At the r²SCAN+rVV10 with HSE06 band edges level, ZrS2/HfSeS bilayer (remark: this method failed a lab check: barrier for holes) shows a hole barrier from the bottom layer into the top layer of 0.846 eV.

At the r²SCAN+rVV10 level, Ba3InSe4Br (I4/mcm) (at 300 K) shows an ω at 50% κ_ph accumulation (100 nm grains) of 43 cm⁻¹ and an ω at 90% κ_ph accumulation (100 nm grains) of 125 cm⁻¹.

At the DFT (r2SCAN) level, rhombohedral Mg2Pd4AuSb (#166) shows a ρ × λ (worst axis) of 17.4 ×10⁻¹⁶ Ω m².

According to hybrid DFT (HSE06), N_{O} in rhombohedral ScIn(BO3)2 (#148) (remark: further charges may be stable) has a (0/−1) CTL above the VBM of 2.81 eV and a (0/−1) CTL below the CBM of 3.17 eV.

According to r²SCAN+SOC, n-type carriers in hexagonal LaSeF (#194) has a thermopower S with 1e+18 carriers/cm³ at 600 K of -485 uV/K, a thermopower S with 1e+19 carriers/cm³ at 600 K of -290 uV/K and a thermopower S with 1e+20 carriers/cm³ at 600 K of -121 uV/K.

According to DFT (r2SCAN), AcNbO4 (I41/a) has a ⟨V_Bader⟩(Ac) of 20.7 Å^3, a ⟨V_Bader⟩(Nb) of 10.6 Å^3 and a ⟨V_Bader⟩(O) of 15.1 Å^3.

According to DFT (r2SCAN), trigonal RaPbSn (#156) has an energy above the convex hull of 7 meV/atom, an atomization energy per atom of 3.10 eV/atom, a crystal density of 7.76 g/cm3 and an E_form (SOC) of -0.593 eV/atom.

According to DFT-PBEsol, tetragonal Sn5C (#119) has an electronic DOS in a window of about ±0.2 eV centered on the Fermi energy of 0.321 states/eV per atom, a direction-averaged Drude plasma frequency of 2.938 eV, an ab-plane unscreened plasma frequency of 3.220 eV, a ħω_p,c of 2.273 eV, a ρ_0λ averaged over transport directions of 33.83 10⁻¹⁶ Ω m² and an ab-plane ρ × λ of 28.54 10⁻¹⁶ Ω m².

According to DFT (r2SCAN), tetragonal CaIn5Al (#123) has an electronic density of states at the Fermi level N(E_F) of 0.36 per eV per atom.

According to r²SCAN+U, monoclinic Na3Ca2WO6 (#12) (at T = 300 K) has a volumetric heat capacity at constant volume of 2.67 MJ/(m³ K).

At the r²SCAN+rVV10 level, CsFe2Se3 (Cmcm) shows an electron effective mass of 5.00 m0.

At the PBEsol+SOC level, hexagonal Hf6GaBi2 (#189) shows a plasma frequency along the a axis of 1.2 eV and an ω_p (E ∥ c) of 2.9 eV.